Computed values

r²SCAN gives Pd3Si5Sr2 in Ibam a second-order elastic constant C44 of 70.8 GPa, a second-order elastic constant C55 of 48.5 GPa and a second-order elastic constant C66 of 60.0 GPa.
r2SCAN+rVV10 gives Ba2NaO in Cmme a second-order elastic constant C44 of 6.4 GPa, a second-order elastic constant C55 of 2.4 GPa and a second-order elastic constant C66 of 6.7 GPa.
r²SCAN gives AsSTb in Pnma a second-order elastic constant C11 of 173 GPa, a second-order elastic constant C12 of 39.5 GPa, a second-order elastic constant C13 of 41.8 GPa, a second-order elastic constant C22 of 186 GPa, a second-order elastic constant C23 of 59.8 GPa and a second-order elastic constant C33 of 168 GPa.
r2SCAN+U+rVV10 and PBEsol+U gives Se8V3W in Cm a second-order elastic constant C46 of -8.1 GPa.
r²SCAN gives Cr2MnRu in P4mm a second-order elastic constant C11 of 236 GPa, a second-order elastic constant C12 of 90.4 GPa, a second-order elastic constant C13 of 88.5 GPa, a second-order elastic constant C33 of 210 GPa, a second-order elastic constant C44 of 111 GPa and a second-order elastic constant C66 of 112 GPa.
r²SCAN predicts that Al7CuSr2 in P-4m2 has a second-order elastic constant C11 of 102 GPa, a second-order elastic constant C12 of 36.5 GPa, a second-order elastic constant C13 of 39.5 GPa, a second-order elastic constant C33 of 119 GPa, a second-order elastic constant C44 of 35.5 GPa and a second-order elastic constant C66 of 37.6 GPa.
r2SCAN+rVV10 gives C4H8N10O2 in P-1 a second-order elastic constant C11 of 34.9 GPa, a second-order elastic constant C12 of 19.6 GPa, a second-order elastic constant C13 of 34.9 GPa, a second-order elastic constant C22 of 64.5 GPa, a second-order elastic constant C23 of 27.4 GPa and a second-order elastic constant C33 of 72.5 GPa.
r²SCAN predicts that AuNb2Ta in Cmmm has a second-order elastic constant C11 of 236 GPa, a second-order elastic constant C12 of 163 GPa, a second-order elastic constant C13 of 152 GPa, a second-order elastic constant C22 of 259 GPa, a second-order elastic constant C23 of 126 GPa and a second-order elastic constant C33 of 303 GPa.
r²SCAN predicts that AlGeTi in Cmcm has a second-order elastic constant C11 of 212 GPa, a second-order elastic constant C12 of 60.9 GPa, a second-order elastic constant C13 of 117 GPa, a second-order elastic constant C22 of 202 GPa, a second-order elastic constant C23 of 34.7 GPa and a second-order elastic constant C33 of 242 GPa.
r²SCAN gives Ba2CaGa2 in R-3m a second-order elastic constant C11 of 41.6 GPa, a second-order elastic constant C12 of 25.9 GPa, a second-order elastic constant C13 of 2.9 GPa, a second-order elastic constant C33 of 53.8 GPa, a second-order elastic constant C44 of 12.0 GPa and a second-order elastic constant C14 of 5.5 GPa.
r2SCAN+U gives Sr2MnWO6 in P21/c a second-order elastic constant C44 of 76.7 GPa, a second-order elastic constant C55 of 73.6 GPa, a second-order elastic constant C66 of 55.0 GPa, a second-order elastic constant C15 of -2.5 GPa, a second-order elastic constant C25 of 2.4 GPa and a second-order elastic constant C35 of -2.3 GPa.
r2SCAN+U gives NiCoV4O12 in P1 a second-order elastic constant C45 of -3.3 GPa, a second-order elastic constant C46 of -4.3 GPa and a second-order elastic constant C56 of -0.9 GPa.
r2SCAN+rVV10 gives Ga2GeTe in I-42d a second-order elastic constant C11 of 86.4 GPa, a second-order elastic constant C12 of 40.5 GPa, a second-order elastic constant C13 of 39.3 GPa, a second-order elastic constant C33 of 88.9 GPa, a second-order elastic constant C44 of 42.8 GPa and a second-order elastic constant C66 of 42.9 GPa.
r²SCAN gives As3LaNi4 in P4/mmm a second-order elastic constant C11 of 204 GPa, a second-order elastic constant C12 of 81.7 GPa, a second-order elastic constant C13 of 98.8 GPa, a second-order elastic constant C33 of 87.1 GPa, a second-order elastic constant C44 of 45.0 GPa and a second-order elastic constant C66 of 26.8 GPa.
r²SCAN gives Gd2InNi2 in Cmmm a second-order elastic constant C44 of 42.1 GPa, a second-order elastic constant C55 of 45.6 GPa and a second-order elastic constant C66 of 55.2 GPa.
r2SCAN+U gives Ca2MoO6Zr in P-1 a second-order elastic constant C44 of 67.9 GPa, a second-order elastic constant C55 of 65.9 GPa, a second-order elastic constant C66 of 120 GPa, a second-order elastic constant C14 of 9.0 GPa, a second-order elastic constant C15 of 4.0 GPa and a second-order elastic constant C16 of -7.6 GPa.
r²SCAN gives ordered NiSe0.5S0.5 in Cmm2 a second-order elastic constant C11 of 86.0 GPa, a second-order elastic constant C12 of 35.7 GPa, a second-order elastic constant C13 of 33.1 GPa, a second-order elastic constant C22 of 70.5 GPa, a second-order elastic constant C23 of 30.1 GPa and a second-order elastic constant C33 of 76.5 GPa.
r²SCAN gives S2SrY in R-3m a second-order elastic constant C11 of 133 GPa, a second-order elastic constant C12 of 35.3 GPa, a second-order elastic constant C13 of 51.3 GPa, a second-order elastic constant C33 of 123 GPa, a second-order elastic constant C44 of 64.1 GPa and a second-order elastic constant C14 of 22.0 GPa.
r²SCAN gives barytocalcite Ba0.5Ca0.5CO3 a second-order elastic constant C44 of 33.9 GPa, a second-order elastic constant C55 of 23.8 GPa, a second-order elastic constant C66 of 30.5 GPa, a second-order elastic constant C15 of 1.2 GPa, a second-order elastic constant C25 of -5.8 GPa and a second-order elastic constant C35 of -6.7 GPa.
r²SCAN gives Mg3Ni4Ti in P4/mmm a second-order elastic constant C11 of 153 GPa, a second-order elastic constant C12 of 92.9 GPa, a second-order elastic constant C13 of 85.0 GPa, a second-order elastic constant C33 of 132 GPa, a second-order elastic constant C44 of 71.5 GPa and a second-order elastic constant C66 of 70.5 GPa.
r2SCAN+rVV10 predicts that InP2S6 in R3 has a second-order elastic constant C15 of 2.4 GPa.
r²SCAN gives InPd6Y in P4/mmm a second-order elastic constant C11 of 180 GPa, a second-order elastic constant C12 of 127 GPa, a second-order elastic constant C13 of 133 GPa, a second-order elastic constant C33 of 177 GPa, a second-order elastic constant C44 of 74.4 GPa and a second-order elastic constant C66 of 65.8 GPa.
r²SCAN gives Cu2IrO5 in C2/c a second-order elastic constant C11 of 216 GPa, a second-order elastic constant C12 of 115 GPa, a second-order elastic constant C13 of 128 GPa, a second-order elastic constant C22 of 214 GPa, a second-order elastic constant C23 of 116 GPa and a second-order elastic constant C33 of 324 GPa.
r2SCAN+rVV10 predicts that C30H22Co2N4O10 in P-1 has a second-order elastic constant C11 of 29.8 GPa, a second-order elastic constant C12 of 13.4 GPa, a second-order elastic constant C13 of 12.9 GPa, a second-order elastic constant C22 of 36.6 GPa, a second-order elastic constant C23 of 23.8 GPa and a second-order elastic constant C33 of 41.0 GPa.
r²SCAN predicts that CoNNi2Pd in P4/mmm has a second-order elastic constant C11 of 352 GPa, a second-order elastic constant C12 of 151 GPa, a second-order elastic constant C13 of 147 GPa, a second-order elastic constant C33 of 372 GPa, a second-order elastic constant C44 of 68.9 GPa and a second-order elastic constant C66 of 63.0 GPa.
r²SCAN gives PrPdCd in P-62m a second-order elastic constant C11 of 112 GPa, a second-order elastic constant C12 of 63.1 GPa, a second-order elastic constant C13 of 68.9 GPa, a second-order elastic constant C33 of 102 GPa and a second-order elastic constant C44 of 34.0 GPa.
r²SCAN predicts that Mg3ZrPd4 in P4/mmm (remark: elastically unstable) has a second-order elastic constant C11 of 92.9 GPa, a second-order elastic constant C12 of 116 GPa, a second-order elastic constant C13 of 100 GPa, a second-order elastic constant C33 of 146 GPa, a second-order elastic constant C44 of 58.6 GPa and a second-order elastic constant C66 of 55.4 GPa.
r2SCAN+U gives Cr2O14P4Sr in P-1 a second-order elastic constant C11 of 167 GPa, a second-order elastic constant C12 of 54.4 GPa, a second-order elastic constant C13 of 53.6 GPa, a second-order elastic constant C22 of 197 GPa, a second-order elastic constant C23 of 55.6 GPa and a second-order elastic constant C33 of 128 GPa.
r2SCAN+U predicts that FOV in P21 has a second-order elastic constant C46 of -3.0 GPa.
r2SCAN+rVV10 predicts that CrSbS3 in Pnma has a second-order elastic constant C11 of 66.4 GPa, a second-order elastic constant C12 of 37.2 GPa, a second-order elastic constant C13 of 28.5 GPa, a second-order elastic constant C22 of 137 GPa, a second-order elastic constant C23 of 26.0 GPa and a second-order elastic constant C33 of 74.9 GPa.
r2SCAN+U and HSE06 gives MnO6SnY2 in R3 a second-order elastic constant C11 of 260 GPa, a second-order elastic constant C12 of 140 GPa, a second-order elastic constant C13 of 87.0 GPa, a second-order elastic constant C33 of 160 GPa, a second-order elastic constant C44 of 57.2 GPa and a second-order elastic constant C14 of 7.4 GPa.
r2SCAN+rVV10 predicts that C4H14ClErO9 in C2/c has a second-order elastic constant C46 of 7.2 GPa.